Calculated properties

Task: estimate the MACE-MPA-0 (machine-learned potential) result for rhombohedral Ti₂SiN [No. 166].
Answer: conventional cell volume (hexagonal axes, 12 atoms) 152.7 Å³ and volume per atom 12.73 Å³

Q: What does PBE give for rhombohedral Sn₃Ge₂Pb₉ [No. 160]?
A: The cell volume V (hexagonal axes) is 1651 Å³, the number of formula units Z is 3 and the volume per atom is 39.32 Å³.

Task: estimate the PBEsol result for tetragonal Cu₂SeS [No. 122].
Answer: conventional cell volume 290.7 Å³ and number of formula units Z 4

Q: What does PBEsol give for tetragonal Au₄Cu₄Ge [No. 139]?
A: The unit cell volume is 263.6 Å³ and the number of formula units Z is 2.

Q: What does rVV10 give for monoclinic LiS₈ [No. 12]?
A: The unit cell volume is 385.7 Å³ and the number of formula units Z is 2.

Q: What does r2SCAN give for monoclinic Nb₂WRe₅N₁₂ [No. 8]?
A: The volume of the unit cell (Z = 2) is 440.0 Å³.

Q: What does r²SCAN+rVV10 give for monoclinic Ag₂HgGeSeS₃ [No. 7]?
A: The unit-cell volume is 375.8 Å³, the number of formula units Z is 2 and the volume per atom is 23.49 Å³.

Task: estimate the BEEF-vdW result for tetragonal MnCr [No. 129].
Answer: unit cell volume 44.91 Å³ and number of atoms in the cell 4

Q: What does PBEsol give for orthorhombic Zn₂SnSiN₄ [No. 31]?
A: The unit cell volume is 186.8 Å³ and the number of atoms in the cell is 16.

Task: estimate the PET-MAD-S 1.6 (machine-learned potential) result for orthorhombic ZrTa₃Si₂ [No. 26].
Answer: cell volume V (12 atoms) 200.7 Å³ and volume per atom 16.73 Å³

Q: What does PBEsol give for monoclinic PbGe₅ [No. 11]?
A: The unit cell volume (12 atoms) is 307.1 Å³ and the volume per atom is 25.59 Å³.

Task: estimate the r²SCAN+U+rVV10 result for triclinic KMgCo₂Cl₈ [No. 2].
Answer: unit-cell volume (12 atoms) 289.2 Å³

Task: estimate the vdW-DF-cx result for hexagonal MoZrSe₄ [No. 187].
Answer: cell volume V 134.5 Å³, number of atoms in the cell 6 and volume per atom 22.42 Å³

Q: What does SevenNet-0 (machine-learned potential) give for Cr3Si-type Mo₃Pt?
A: The volume of the conventional unit cell (8 atoms) is 126.5 Å³.

Task: estimate the optB88-vdW result for ZrTaHf2 [Fm-3m].
Answer: volume of the unit cell 334.4 Å³ and number of atoms in the cell 16

Task: estimate the r²SCAN+rVV10 result for triclinic C₈H₇O₉Tb [No. 2].
Answer: cell volume V (50 atoms) 459.5 Å³

Task: estimate the r²SCAN+D4 result for PtSe2 [R-3m].
Answer: cell volume (hexagonal axes, 9 atoms) 205.5 Å³

Q: What does r2SCAN give for trigonal Li₃Ti₃Mo₄Si₄N₁₆ [No. 156]?
A: The conventional cell volume (Z = 1) is 300.6 Å³ and the volume per atom is 10.02 Å³.

Task: estimate the rev-vdW-DF2 result for Mo2SeTe3 [P21/m].
Answer: unit cell volume 295.7 Å³, number of formula units Z 2 and volume per atom 24.64 Å³

Task: estimate the r2SCAN result for cubic KBaP [No. 216].
Answer: unit-cell volume 445.8 Å³ and number of formula units Z 4

Task: estimate the PBEsol result for MoCu5 [Cmmm].
Answer: cell volume V 146.1 Å³ and number of atoms in the cell 12

Q: What does PBE give for orthorhombic Sc₃Cr₂Si₃ [No. 63]?
A: The unit cell volume (Z = 4) is 541.8 Å³.

Q: What does PET-OMat-S (machine-learned potential) give for tetragonal CrFe₅Pd₂ [No. 139]?
A: The volume of the conventional unit cell (16 atoms) is 204.0 Å³.

Q: What does r2SCAN give for rhombohedral PdGe₂S₂ [No. 148]?
A: The unit cell volume (hexagonal axes) is 914.4 Å³ and the number of atoms in the cell is 45.

Task: estimate the r²SCAN+rVV10 result for orthorhombic BaRuO₂N [No. 63].
Answer: conventional cell volume (20 atoms) 287.2 Å³ and volume per atom 14.36 Å³

Task: estimate the r²SCAN+SOC result for trigonal FrLi₃S₂ [No. 164].
Answer: unit cell volume 201.3 Å³, number of atoms in the cell 6 and volume per atom 33.55 Å³

Q: What does r²SCAN+rVV10 give for Eu2GeSe4 [P21]?
A: The unit cell volume (14 atoms) is 381.1 Å³ and the volume per atom is 27.22 Å³.

Q: What does MACE-MPA-0 (machine-learned potential) give for tetragonal BaCaTiNbO₆ [No. 99]?
A: The cell volume V (10 atoms) is 131.9 Å³ and the volume per atom is 13.19 Å³.

Q: What does PBEsol give for SnSi3C2Ge2 [Pmm2]?
A: The unit-cell volume is 130.3 Å³, the number of formula units Z is 1 and the volume per atom is 16.29 Å³.

Task: estimate the r²SCAN+U result for monoclinic LaCuO₃ [No. 14].
Answer: volume of the unit cell (20 atoms) 279.0 Å³

Q: What does r²SCAN+rVV10 give for monoclinic CsLi₃I₄ [No. 6]?
A: The unit cell volume is 573.9 Å³ and the number of formula units Z is 2.

Q: What does r²SCAN+rVV10 give for cubic Ag₃Sn₅Bi₂ [No. 217]?
A: The unit cell volume (Z = 4) is 1033 Å³ and the volume per atom is 25.83 Å³.